First-principles data

When Ti3Zr2C2N3 [C2/m] is calculated with MACE-MPA-0 (machine-learned potential), the unit-cell volume (Z = 2) is 219.4 Å³.
We ran DFT-r2SCAN on rhombohedral Au1 In15 O56 Sn16 [R-3m] and found that its conventional cell volume (hexagonal axes, Z = 3) is 3221 Å³ and its volume per atom is 12.20 Å³.
When V3Cr [Immm] is calculated with DFT-PBEsol, the unit cell volume (Z = 2) is 99.43 Å³ and the volume per atom is 12.43 Å³.
We ran PET-OMAD-S (machine-learned potential) on YAgIn5 [P4/mmm] and found that its unit cell volume (7 atoms) is 166.7 Å³.
We ran DFT-r2SCAN on orthorhombic C1 Hf2 N3 Nb2 [Cmmm] and found that its unit cell volume is 182.6 Å³ and its number of atoms in the cell is 16.
When orthorhombic Al2 As1 Ga2 P3 [Amm2] is calculated with CHGNet 0.3.0 (machine-learned potential), the cell volume V is 342.6 Å³ and the number of formula units Z is 2.
When KMnO2 [Pmc21] is calculated with r²SCAN+U, the volume of the conventional unit cell (16 atoms) is 221.6 Å³ and the volume per atom is 13.85 Å³.
When monoclinic K1 Na2 Nb2 O9 Ta1 [Pm] is calculated with DFT-PBEsol, the unit cell volume (Z = 1) is 187.1 Å³ and the volume per atom is 12.47 Å³.
When trigonal BiScO3 (bismuth scandium oxide) [P3m1] is calculated with DFT (LDA), the unit cell volume is 63.20 Å³ and the number of atoms in the cell is 5.
We ran PBE+D3(BJ) on trigonal Mo3 S3 Se5 W1 [P3m1] and found that its volume of the unit cell (12 atoms) is 225.0 Å³.
We ran r²SCAN+rVV10 on N [P63/mmc] and found that its unit-cell volume is 76.50 Å³ and its number of atoms in the cell is 4.
We ran PET-OMat-S (machine-learned potential) on rhombohedral Ni6 Ta7 [R-3m] and found that its cell volume (hexagonal axes, Z = 3) is 565.4 Å³ and its volume per atom is 14.50 Å³.